DFT results

* Hg2AsI2 (No. 2): PET-OMat-S+D3(BJ) (machine-learned potential) lowest optical phonon at the zone centre (negative if imaginary) 25.62 cm⁻¹
* Mg3Pd2Au (No. 123): r²SCAN elastic constant (C11) 112 GPa, elastic constant (C12) 93.8 GPa, elastic constant (C13) 95.3 GPa, elastic constant (C33) 108 GPa, elastic constant (C44) 61.6 GPa, elastic constant (C66) 55.8 GPa
* MgGe2O5 (P-1), Li on Mg's site, in the growth that favours it most: r²SCAN with HSE06 band edges (remark: further charges may be stable) formation energy with Fermi level in mid gap 0.60 eV
* dicalcium manganate (Ca2MnO4) (No. 139): r²SCAN+U formation energy -2.78 eV per atom
* dicopper tin trisulfide (Cu2SnS3), slab model of the (010) surface, about 11 Å thick (on the ordered crystal's own axes), with O for the outermost S: GGA-PBEsol mean distance to the nearest neighbour 2.129 Å, height between the outermost atoms 8.569 Å, distance from a replaced site to the nearest atom of the rest of the film 1.991 Å
* Hf2CrMn3 (No. 166), -0.75% uniaxial strain along [1-100]: MACE-MPA-0 (machine-learned potential) lowest optical phonon at the zone centre (negative if imaginary) 128.2 cm⁻¹
* nickel(II) orthosilicate olivine, at 300 K: r²SCAN+U cubic forces at classical thermal displacements percent of harmonic 14, four phonon percent of heat carrying phonons scattering 3, tunnelling percent of conductivity 3
* NiPd3Se4 (No. 84): r²SCAN absorption of a small sphere in water (400 to 700 nm) 15 μm²/μm³, absorption of a small sphere in water (700 to 1350 nm) 3.6 μm²/μm³